Simulation summary

With DFT (PBEsol), we obtain for Fe4N [I4/mmm] a volume of the conventional unit cell (20 atoms) of 199.6 Å³. Calculations on CeEuN2 [R-3m] with DFT (r2SCAN) yield a volume of the conventional unit cell (hexagonal axes, Z = 3) of 196.4 Å³ and a volume per atom of 16.37 Å³. Calculations on NbTa2Mo5 [I4/mmm] with DFT (r2SCAN) yield a volume of the conventional unit cell (16 atoms) of 262.5 Å³. With DFT (PBEsol), we obtain for NbGe2O6 [P-31m] a volume of the conventional unit cell (9 atoms) of 91.59 Å³. Calculations on CoInSn4 [P4/mmm] with DFT (r2SCAN) yield a volume of the conventional unit cell of 147.4 Å³ and a number of atoms in the cell of 6. Calculations on AlB2-type CaSi2 with DFT (r2SCAN) yield a volume of the conventional unit cell of 60.93 Å³ and a number of atoms in the cell of 3. Calculations on Li2MgBr4 [Cmmm] with r2SCAN+rVV10 yield a volume of the conventional unit cell (14 atoms) of 322.3 Å³ and a volume per atom of 23.02 Å³. Calculations on Pt3MoSe2Te6 [P3m1] with r2SCAN+rVV10+SOC yield a volume of the conventional unit cell (12 atoms) of 297.3 Å³ and a volume per atom of 24.77 Å³. Calculations on MgO [Fm-3m] with r2SCAN+rVV10 yield a volume of the conventional unit cell (Z = 4) of 73.84 Å³. Calculations on NaAg2TaSeS3 [Pmn2_1] with r2SCAN+rVV10 yield a volume of the conventional unit cell (Z = 2) of 397.0 Å³ and a volume per atom of 24.81 Å³. With DFT (r2SCAN), we obtain for Nb6V [R-3] a volume of the conventional unit cell (hexagonal axes) of 364.4 Å³ and a number of atoms in the cell of 21. Calculations on TaGaB [P21/m] with SG4 yield a volume of the conventional unit cell of 74.42 Å³, a number of formula units Z of 2 and a volume per atom of 12.40 Å³.